## Sr2NbO4 (space group P4/mmm, #123)
r²SCAN+rVV10 results
difference between the maximum and minimum plasma frequencies: 3.59 eV